Calculated properties

Within HSE06, monoclinic intermetallic MnFeIr6Al4 (space group C2/m, No. 12) is found to have a cell volume V (24 atoms) of 324.2 Å³.
Within MACE-MPA-0 (machine-learned potential), cubic Ni (space group Fm-3m, No. 225) is found to have a cell volume V of 43.66 Å³ and a number of atoms in the cell of 4.
SrPdTe (space group P-6m2) was studied in PET-MAD-S 1.6 (machine-learned potential), where its cell volume V equals 239.9 Å³, its number of formula units Z equals 3 and its volume per atom equals 26.65 Å³.
Ni2AgSn2 (space group P3m1) was studied in r2SCAN, where its cell volume V equals 84.78 Å³ and its number of atoms in the cell equals 5.
L21 Co2MnAl was studied in r2SCAN, where its cell volume V equals 181.4 Å³ and its number of atoms in the cell equals 16.
orthorhombic Nb1 O6 Se1 V1 (space group Ima2, No. 46) was studied in PBE+U, where its cell volume V equals 520.2 Å³, its number of formula units Z equals 4 and its volume per atom equals 14.45 Å³.
Within r2SCAN, K4Li4Te3Se (space group Pm) is found to have a cell volume V (12 atoms) of 333.5 Å³.
tetragonal intermetallic NbIr4Zn3 (space group P4/mmm, No. 123) was studied in r2SCAN, where its cell volume V equals 113.4 Å³, its number of formula units Z equals 1 and its volume per atom equals 14.17 Å³.